First-principles data

r2SCAN+D4, from the optical spectrum run on TiMoS (P4/nmm) finished: intraband plasma frequency = 3.68 eV
r²SCAN run on AgAlSe2 (P-4m2) finished: electron Fröhlich coupling constant α = 0.37, Fröhlich polaron binding energy for electrons = 12.4 meV, hole Fröhlich coupling constant α = 0.87, large-polaron binding energy E_p (holes) = 29.5 meV, mean longitudinal optical phonon energy ħω_LO = 34 meV, electronic dielectric constant used for the polaron calculation = 6.12
r²SCAN run on NiAs-type PtPb finished: phonon-limited resistivity at 300 K along the most conductive direction (r2SCAN) = 13.26 micro-ohm cm, r2SCAN electrical resistivity anisotropy ratio (max/min) = 2.1, r2SCAN electron-phonon resistivity at 77 K in the Ziman approximation = 3.62 micro-ohm cm, r2SCAN relative temperature coefficient of the electron-phonon resistivity, d(ln ρ)/dT, at 300 K = 0.34 % per K, Drude relaxation time at 300 K = 6.5 fs, plasma energy ħω_p (r2SCAN) = 6.83 eV
r2SCAN+rVV10 run on Tl3BiTe3 (R3c) finished: mean atomic volume = 33.9 A^3/atom
optB88-vdW run on Al3Ag (Pm-3m) finished: mean atomic volume = 17.3 A^3/atom
r²SCAN run on ThScAl (I4/mmm) finished: ΔE_f = -0.25 eV/atom
optB88-vdW run on NiAs-type PtSn, at 6 GPa (remark: without LO-TO splitting) finished: highest optical phonon frequency at Γ = 187 cm-1
r2SCAN with spin-orbit coupling run on HgAl2Se4 (Fd-3m) finished: r²SCAN band gap including spin–orbit coupling = 0.89 eV
r2SCAN+rVV10, averaged at 300 K run on SnAsPS (Pmn21) finished: average effective mass of holes = 0.44 m_e
GGA-PBE run on Sc3Be3Al2B (P-62m) finished: mass density = 2.82 g cm⁻³, cohesive energy (E_coh) = 4.23 eV/atom, D(E_F) = 0.41 per eV per atom
r2SCAN+rVV10 run on Si16Sb8As30Te9 (P-3), no spin finished: shear modulus G = 15.1 GPa, Young's modulus = 39 GPa
GGA-PBE run on Li5ReN4 (Pmmn) finished: mass density = 4.20 g cm⁻³, energy above the lowest-energy combination of other phases = -124 meV atom⁻¹, cohesive energy (E_coh) = 4.38 eV/atom